DFT results

DFT (r2SCAN) gives Na2OsF6 (P-31m) a cell volume (Z = 1) of 118.1 Å³.